DFT results

NdRu2Ge2 [I4/mmm]; r2SCAN; imaginary part of the dielectric constant due to interband transitions at 3 eV: 9.3; imaginary part of the dielectric constant due to interband transitions at 5 eV: 9.1
C15 CuBe2; r²SCAN+SOC (remark: The undoped crystal's own electrons and holes change the coefficient by 10 μV/K or more up to 10²¹ per cm³ at 300 K, up to 10²¹ at 600 K and up to 10²¹ at 900 K, and the second set's often at heavier doping and lower temperature too. Those values, of which some even have their sign reversed, hang on the overlap, and on giving electrons and holes the same relaxation time. r2SCAN can close a real gap); 300 K thermoelectric power (TEP) without doping: 0 μV K⁻¹; 600 K thermoelectric power (TEP) without doping: -1 μV K⁻¹; 900 K thermoelectric power (TEP) without doping: -1 μV K⁻¹
LaBi2O4Cl [P4/mmm], biaxial ε∥ = +0.5%, (001) plane; HISS; electron band mass: 0.30 m₀
Nb2RhPt [I4/mmm]; r2SCAN; reflectivity (450 nm): 58 %; reflectivity (550 nm): 64 %; reflectivity (633 nm): 63 %; reflectivity (650 nm): 63 %
CdBr2(0001) (P6_3mc) [4H polytype]/Ge(111) (Fd-3m) interface; r²SCAN+rVV10 with HSE06 band edges; Ev(CdBr2) - Ev(Ge): -3.10 eV; Ec(CdBr2) - Ec(Ge): 0.117 eV
(010) InSbO4 surface [P2_1/c]; r2SCAN; surface energy σ: 1.4 J/m2
Fe2MnAl [Immm]; r2SCAN; average volume of iron atoms by Bader partitioning: 14.0 Å³; average volume of manganese atoms by Bader partitioning: 13.6 Å³; average volume of aluminum atoms by Bader partitioning: 8.9 Å³
ScSiSe3 [R-3], for T = 600 K; r²SCAN+rVV10; median mean free path of heat-carrying phonons: 36 nm; median group velocity vg of the heat carriers: 2.6 km s⁻¹; median relaxation time of heat-carrying phonons: 11 ps
stannite Cu2ZnSiTe4 [I-42m], Si_Zn defect; r²SCAN+rVV10 with HSE06 band edges; double donor level (2+/+) above Ev: 0.23 eV; double donor level (2+/+) below Ec: 0.80 eV; donor level (+/0) above Ev: 0.40 eV; donor ionization energy (+/0): 0.63 eV
SrHgSn [P6_3mc]; PET-OMat-S (machine-learned potential); atomic volume: 30 A^3/atom
YP0.5V0.5O4 [I4_1/amd], chemically disordered alloy; r2SCAN; alloy mixing energy E_mix: 3.9 meV per atom; regular solution parameter Ω: 0.094 eV per shared site; calculated density: 4.24 g/cm3; relative volume of mixing ΔV_mix/V_Vegard: 0.1 %
double perovskite Sr2FeIrO6 [C2/m]; r²SCAN+U; E_form: -2.2 eV atom⁻¹
1L-In2Se3-up/1L-SnSe; r²SCAN+rVV10 (remark: unreliable, as it has next to no gap); interlayer binding energy per unit area: 19.43 meV Å⁻²; interlayer distance: 3.272 Å; interfacial dipole: 0.661 eV
Na2AgCrBr6 [R3]; r²SCAN+U+rVV10 shifted to the HSE06 gap; zero-frequency electronic refractive index: 2.07; ε∞: 4.29; index of refraction at 589 nm: 2.29; static electronic birefringence: 0.020; birefringence at a wavelength of 589 nm: 0.041; direct optical absorption onset E_onset at 1 μm⁻¹: 2.53 eV
Pd2CuSn [P4/mmm], P = 6 GPa; optB88-vdW; calculated band-gap energy: 0.0 eV
K2AgSb3O9 [Pn-3], V_K defect, at the chemical potential limit most favorable to the defect; r²SCAN with HSE06 band edges (remark: further charges may be stable); ΔEf(q = 0) with the Fermi energy at the VBM: 0.75 eV; ΔEf(q = -1) with the Fermi energy at the VBM: 2.01 eV